Calculated properties

Ga8N7Sb (I-42m, No. 121)
functional: PBEsol
cell volume V (Z = 2): 415.9 Å³

Ru4DyB4 (I4_1/acd, No. 142)
functional: r2SCAN
volume of the conventional unit cell (72 atoms): 829.4 Å³
volume per atom: 11.52 Å³

Al3Ga4N7 (Imm2, No. 44)
functional: r2SCAN
conventional cell volume: 307.5 Å³
number of formula units Z: 2

Li2ThBi2 (P-3m1)
functional: HSE12+SOC
unit-cell volume (5 atoms): 140.0 Å³

Sr8H8I5Br3 (P4mm, No. 99)
functional: r2SCAN+rVV10
cell volume V: 581.5 Å³
number of atoms in the cell: 24

YKS2 (R-3m, No. 166)
functional: LDA
volume of the unit cell (hexagonal axes, 12 atoms): 290.0 Å³

LaCu13 (Fm-3c)
functional: r2SCAN
conventional cell volume (112 atoms): 1512 Å³
volume per atom: 13.50 Å³

Ba2SeO5 (I4mm, No. 107)
functional: r2SCAN
unit-cell volume: 274.4 Å³
number of formula units Z: 2
volume per atom: 17.15 Å³

Bi3B6O14 (P1, No. 1)
functional: r2SCAN
volume of the conventional unit cell: 244.7 Å³
number of formula units Z: 1

HfAgNiAl (P63mc)
functional: HSE06
unit-cell volume (8 atoms): 130.0 Å³
volume per atom: 16.25 Å³

SrPCl (I4mm, No. 107)
functional: MACE-MPA-0 (machine-learned potential)
unit-cell volume (6 atoms): 175.4 Å³

Al4PtLaSi2 (P4/mmm, No. 123)
functional: PBE
unit cell volume (8 atoms): 149.0 Å³
volume per atom: 18.62 Å³

HgBa2SbO6 (Fm-3m, No. 225)
functional: r2SCAN
volume of the unit cell: 596.0 Å³
number of formula units Z: 4
volume per atom: 14.90 Å³

SrZn3 (Cmcm)
functional: r2SCAN
unit-cell volume: 346.7 Å³
number of atoms in the cell: 16

Hf3TiN4 (P4/mmm)
functional: LDA
unit cell volume: 85.86 Å³
number of formula units Z: 1
volume per atom: 10.73 Å³

Cd4AsSe2I (Aem2, No. 39)
functional: MACE-MPA-0+D3(BJ) (machine-learned potential)
unit cell volume (32 atoms): 995.3 Å³
volume per atom: 31.10 Å³

ScNbO4 (scandium niobate) (P2_1/c, No. 14)
functional: HSE06
unit-cell volume: 141.6 Å³
number of atoms in the cell: 12

ZnNbHf2 (P4/mmm, No. 123)
functional: PBEsol
unit cell volume (Z = 1): 73.55 Å³

CdCs2Cl2Br2 (I4/mmm, No. 139)
functional: PBE0
unit cell volume: 512.8 Å³
number of atoms in the cell: 14

sigma-phase AlTa2
functional: PBE0
cell volume: 510.3 Å³
number of atoms in the cell: 30

GaHgZnNaO4 (I-4, No. 82)
functional: MACE-MPA-0+D3(BJ) (machine-learned potential)
volume of the unit cell (Z = 2): 223.2 Å³

CaIr2Si (I41/amd)
functional: r2SCAN
cell volume: 577.6 Å³
number of formula units Z: 8
volume per atom: 18.05 Å³

MoWSSe3 (Pm, No. 6)
functional: r2SCAN+D3(BJ)
volume of the conventional unit cell: 119.3 Å³
number of formula units Z: 1

CuCoCr6 (P-6m2, No. 187)
functional: MACE-MPA-0 (machine-learned potential)
volume of the conventional unit cell (8 atoms): 93.57 Å³
volume per atom: 11.70 Å³